[DFT (LDA)] orthorhombic PtCuNi (Imma), at 4.5 GPa: density of states within about 0.2 eV of the Fermi level = 1.353 states/eV per atom, spin polarisation near the Fermi level = -40.60 %, largest spin moment on one atom = 0.371 μB
[DFT (r2SCAN)] NaGaWO5 (C2/c): formation energy = -2.23 eV per atom
[DFT (r2SCAN)] tetragonal CeSF (P4/nmm), +0.75% biaxial strain in the (001) plane: spin polarisation near the Fermi level = 98.29 %, largest spin moment on one atom = 0.948 μB
[r2SCAN+rVV10] P6422 TaSi2(0001) on P4/nmm AgLaOS(102): shortest distance across = 1.70 Å, interface dipole = 0.90 eV
[r2SCAN + SOC] hexagonal Sn2InCo3 (P6/mmm): orbital moments (spins along b, Co) = 0.071 μB, orbital moments (spins along [210], Co) = 0.064 μB
[HSE03] C26H12Br4GaS14 (P21/m), -1.6% biaxial strain in the (001) plane: calculated band gap = 0.00 eV
[r2SCAN+U] rhombohedral Pu2ClF4 (R-3m): reflectance (450 nm) = 11 %, reflectance (550 nm) = 10 %, reflectance (633 nm) = 10 %, reflectance (650 nm) = 10 %
[DFT (r2SCAN)] Rh3Se8/ZnO (000-1) contact: interface energy = 1.16 J/m²
[DFT (r2SCAN)] orthorhombic Pu2Ba2O7 (Imma): energy above hull = 8 meV/atom, cohesive energy = 5.95 eV/atom, density = 7.80 g/cm³, formation energy with spin-orbit coupling = -3.242 eV/atom
[DFT-PBEsol] tetragonal AlAuRh2 (P4/mmm): lowest optical phonon at the zone centre (negative if imaginary) = 64.39 cm⁻¹
[DFT (r2SCAN)] orthorhombic SnGaSc (Cmcm), 119Sn Mössbauer spectrum: isomer shift against CaSnO3 or SnO2 (Sn) = 2.08 mm/s, quadrupole splitting (Sn) = -1.75 mm/s, field gradient Vzz (Sn) = 20.0 ×10²¹ V/m², field gradient's asymmetry (Sn) = 0.59
[r2SCAN + SOC] CuHg2GaTe4 (I-42m) (remark: The undoped crystal's own electrons and holes change the coefficient by 10 μV/K or more up to 10¹⁹ per cm³ at 300 K, up to 10¹⁹ at 600 K and up to 10²⁰ at 900 K, and the second set's often at heavier doping and lower temperature too. Those values, of which some even have their sign reversed, hang on the gap, and on giving electrons and holes the same relaxation time. r2SCAN usually makes a gap too narrow): undoped conductivity over relaxation time (a, 300 K) = 0.38 ×10¹⁸ per Ω m s, undoped conductivity over relaxation time (a, 600 K) = 1.2 ×10¹⁸ per Ω m s, undoped conductivity over relaxation time (a, 900 K) = 2.2 ×10¹⁸ per Ω m s, undoped conductivity over relaxation time (c, 300 K) = 0.23 ×10¹⁸ per Ω m s, undoped conductivity over relaxation time (c, 600 K) = 0.83 ×10¹⁸ per Ω m s, undoped conductivity over relaxation time (c, 900 K) = 1.7 ×10¹⁸ per Ω m s